When rhombohedral magnesium cyanamide [R-3m, #166] (uniaxially strained by -1% along [11-20]) is calculated with PET-MAD-S 1.6 (machine-learned potential), the energy relative to the unstrained cell is 0.398 meV/atom and the uniaxial stress, positive in tension is -1.243 GPa.

When tungstenite (tungsten disulphide) [P6_3/mmc, #194] (uniaxially strained by +1.5% along [11-20]) is calculated with rev-vdW-DF2, the energy relative to the unstrained cell is 2.685 meV/atom and the uniaxial stress, positive in tension is 3.252 GPa.

We ran PET-OMat-S (machine-learned potential) on tetragonal iron trigallide [P4_2/mnm, #136] (strained +6.75% in shear between [100] and [001]) and found that its energy relative to the unstrained cell is 18.42 meV/atom and its shear stress is 5.390 GPa.

We ran PET-OMat-S (machine-learned potential) on orthorhombic intermetallic MoNi3 [Pmmn, #59] ((010) biaxial strain, ε∥ = +2.4%, ε⊥ = 0) and found that its energy relative to the unstrained cell is 20.64 meV/atom and its mean in-plane stress, positive in tension is 11.02 GPa.

When LaLiSTe [R-3m] (+1.5% biaxial strain in the (10-10) plane) is calculated with BEEF-vdW, the energy relative to the unstrained cell is 2.309 meV/atom and the mean in-plane stress, positive in tension is 0.882 GPa.

When chalcopyrite CuBS2 (+1% (110) biaxial strain) is calculated with r²SCAN, the energy relative to the unstrained cell is 2.252 meV/atom and the mean in-plane stress, positive in tension is 2.537 GPa.

When rhombohedral Se4O9 [R-3, #148] (-2% (0001) biaxial strain) is calculated with LDA, the energy relative to the unstrained cell is 6.634 meV/atom and the mean in-plane stress, positive in tension is -4.639 GPa.

When rock-salt NbC [Fm-3m] (+3.38% shear strain between [110] and [001]) is calculated with r²SCAN, the energy relative to the unstrained cell is 7.062 meV/atom and the shear stress is 6.083 GPa.

When orthorhombic In6PAs5 [C222, #21] (+3% (100) biaxial strain) is calculated with GFN1-xTB (tight binding), the energy relative to the unstrained cell is 7.131 meV/atom and the mean in-plane stress, positive in tension is 1.356 GPa.